{"formula": "ScAgSn", "sg": "Amm2", "xc": "HSE06", "density of states within about 0.4 eV of the Fermi energy [states/eV per atom]": 0.454, "maximum phonon frequency at Γ (simulation cell) [cm-1]": 225.1}
{"formula": "Ta3Pd2", "sg": "I4/mmm", "case": "Au on the Pd site (Au_Pd), x_Au = 10%", "xc": "r²SCAN-L", "density of states within about 0.4 eV of the Fermi energy [states/eV per atom]": 0.716}